Simulation summary

Ba2PdO3 (Immm, orthorhombic) by PBEsol => cell volume V (12 atoms) 203.7 Å³, volume per atom 16.97 Å³